Computed values

r2SCAN meta-GGA predicts that a (110)-oriented La₂Po₂O₇ surface (space group Fd-3m) (remark: perhaps lowered by a distortion) has a surface energy σ of 0.72 J m-2.
r2SCAN meta-GGA gives YNiGe (space group Pnma) an Y 4d electron count per atom (filled states) of 2.2, an Y 4d-band center vs. E_F (occupied states) of -2.56 eV, a Ni 3d electron count per atom (filled states) of 8.9, a Ni 3d-band center vs. E_F (occupied states) of -1.80 eV, a Ge 4s electron count per atom (filled states) of 1.4 and a Ge 4s-band center vs. E_F (occupied states) of -8.93 eV.
r2SCAN meta-GGA gives La₂Pt₄CuSi₃ (space group P-4m2) a La 5d partial density of states at the Fermi level per eV per La atom of 0.48, a La 4f partial density of states at the Fermi level per eV per La atom of 0.059, a Pt 5d partial density of states at the Fermi level per eV per Pt atom of 0.28, a Cu 3d partial density of states at the Fermi level per eV per Cu atom of 0.11 and a Si 3p partial density of states at the Fermi level per eV per Si atom of 0.34.
r2SCAN meta-GGA gives Cu5ZnAl2 (space group P4/mmm) a ΔE_f of -0.18 eV per atom.
r2SCAN meta-GGA predicts that AcScF6 (space group R-3) has a ΔE_f of -4.30 eV per atom.
r2SCAN meta-GGA gives Ta₅Nb₄Fe (space group P4/mmm) a magnitude of m_s(Fe) with SOC of 1.94 Bohr magnetons.
r2SCAN meta-GGA predicts that MgFeRuP₂ (space group I-4m2) has an electric field gradient V_zz at Mg of -0.88 ×10²¹ V/m², an EFG asymmetry parameter η at the Mg site of 0.01, a magnitude of e²qQ/h at the Mg site of 4.25 MHz, a highest Mg NQR frequency of 1.27 MHz, an electric field gradient V_zz at Fe of -0.84 ×10²¹ V/m² and an EFG asymmetry parameter η at the Fe site of 0.98.
HSE06 hybrid DFT gives LaCu₃S₃ (space group P-31m) an ε_inf of 7.54, an optical index n of 2.75, a birefringence magnitude of 0.179, an optical reflectivity at photon energies below E_g of 0.217 and an electronic dipole polarizability of 21.5 Å³ per formula unit.
r2SCAN meta-GGA gives Te 3d in hexagonal Ge₂Sb₂Te₅ (reference: NiTe2, in space group 164) a BE relative to E_F of 572.95 eV, a chemical shift of the core level of 0.33 eV, an initial-state core-level shift of 0.04 eV and a final-state contribution to the CLS of 0.30 eV.
r2SCAN meta-GGA gives MgPtIn₄ (space group Cmcm) an electric field gradient V_zz at Mg of 2.14 ×10²¹ V/m², an EFG asymmetry parameter η at the Mg site of 0.11, a magnitude of e²qQ/h at the Mg site of 10.3 MHz and a highest Mg NQR frequency of 3.09 MHz.
DFT (PBEsol) predicts that a (110)-oriented Sc₅RhAu₄ surface (space group P4/mmm) (9.4 Å slab) has a surface energy σ of 1.27 J m-2.
HSE06 hybrid DFT gives KThReN₄ (space group P2₁/m) a computed VBM–CBM gap of 3.46 eV.
r2SCAN meta-GGA gives full-Heusler Pd₂TiSn a ΔE_f of -0.61 eV per atom.
r²SCAN+U predicts that YCrF₇ (space group P2₁/c) has a ΔE_hull of 0.0 meV atom⁻¹ and a calculated density of 3.80 g/cm³.
r²SCAN+U gives tetragonal SrCrO₃ a shortest Cr–O distance of 1.89 Å and a shortest Sr–O distance of 2.68 Å.
r2SCAN meta-GGA predicts that SrTaCu₂As₃ (space group P-4m2) has an average volume per atom of 20.4 Å3/atom.